Simulation summary

1. La2ScPd4Al3 in P-4m2: r²SCAN Im ε$_{inter}$ at ħω = 3 eV 8.2, Im ε$_{inter}$ at ħω = 5 eV 7.1
2. CoTeS in P3m1: r²SCAN+rVV10 d$_{NN}$(Co–S) 2.25 Å, d$_{NN}$(Co–Te) 2.54 Å
3. Rb$_{2}$PtC$_{4}$N$_{4}$ in Imma, orthorhombic, phosphorus dopant on a nitrogen site, site 8g at 0.25 0.53 0.25: r²SCAN with HSE06 band edges number of unpaired electrons per defect of charge +1 1, number of unpaired electrons per defect of charge 0 0.00
4. Rb2TaBr4Cl2 in C2/m: r²SCAN+rVV10 theoretical E$_{gap}$ 0.62 eV